Within r2SCAN, CdZn4S5 [P3m1] (at 300 K) is found to have an ω at 50% κph accumulation (100 nm grains) of 65 cm^-1 and an ω at 90% κph accumulation (100 nm grains) of 133 cm^-1. Within r2SCAN, Cd1 S4 Sc2 [Fd-3m] (300 K) is found to have an ω at 50% κph accumulation (100 nm grains) of 61 cm^-1 and an ω at 90% κph accumulation (100 nm grains) of 178 cm^-1. La1 O19 Ta7 [P-6c2] (300 K) was studied in r2SCAN, where its ω at 50% κph accumulation (100 nm grains) equals 97 cm^-1 and its ω at 90% κph accumulation (100 nm grains) equals 361 cm^-1. Within r2SCAN, half-Heusler YPdBi (300 K) is found to have an ω at 50% κph accumulation (100 nm grains) of 61 cm^-1 and an ω at 90% κph accumulation (100 nm grains) of 110 cm^-1. Gd3ScO6 [Cmc21] (at 600 K) was studied in r2SCAN, where its ω at 50% κph accumulation (100 nm grains) equals 54 cm^-1 and its ω at 90% κph accumulation (100 nm grains) equals 282 cm^-1. Ag1 Bi1 Ca1 Sr1 [F-43m] (300 K) was studied in r2SCAN+rVV10, where its ω at 50% κph accumulation (100 nm grains) equals 34 cm^-1 and its ω at 90% κph accumulation (100 nm grains) equals 115 cm^-1. Within r2SCAN+U, LiCo2O4 [P2/m] (at 600 K) is found to have an ω at 50% κph accumulation (100 nm grains) of 198 cm^-1 and an ω at 90% κph accumulation (100 nm grains) of 486 cm^-1. BaNiMo2O8 [R-3] (at 300 K) was studied in r2SCAN+U, where its ω at 50% κph accumulation (100 nm grains) equals 56 cm^-1 and its ω at 90% κph accumulation (100 nm grains) equals 296 cm^-1. Within r2SCAN+rVV10, O1 Sb1 Se1 [C2] (600 K) is found to have an ω at 50% κph accumulation (100 nm grains) of 44 cm^-1 and an ω at 90% κph accumulation (100 nm grains) of 231 cm^-1. Within r2SCAN+U, O3 Sr1 V1 [P-1] (600 K) is found to have an ω at 50% κph accumulation (100 nm grains) of 81 cm^-1 and an ω at 90% κph accumulation (100 nm grains) of 625 cm^-1. Within r2SCAN+U, Co1 Mg3 O4 [Cmmm] (600 K) is found to have an ω at 50% κph accumulation (100 nm grains) of 187 cm^-1 and an ω at 90% κph accumulation (100 nm grains) of 407 cm^-1. La1 N4 P1 Zn2 [I-42m] (300 K) was studied in r2SCAN, where its ω at 50% κph accumulation (100 nm grains) equals 86 cm^-1 and its ω at 90% κph accumulation (100 nm grains) equals 264 cm^-1.